{"formula": "CaY2Al", "sg": "P4/mmm", "xc": "r²SCAN", "ΔE_hull [meV atom⁻¹]": 89, "atomisation energy per atom [eV per atom]": 3.64, "N(EF) [per eV per atom]": 0.72, "unrenormalized Sommerfeld coefficient γ0 [mJ/(mol K²)]": 6.76, "ρ [g/cc]": 3.33}
{"formula": "Ti2Co2In", "sg": "P4/mbm", "xc": "r²SCAN", "ΔE_hull [meV atom⁻¹]": 95, "atomisation energy per atom [eV per atom]": 4.50, "N(EF) [per eV per atom]": 0.89, "unrenormalized Sommerfeld coefficient γ0 [mJ/(mol K²)]": 10.50, "ρ [g/cc]": 7.41}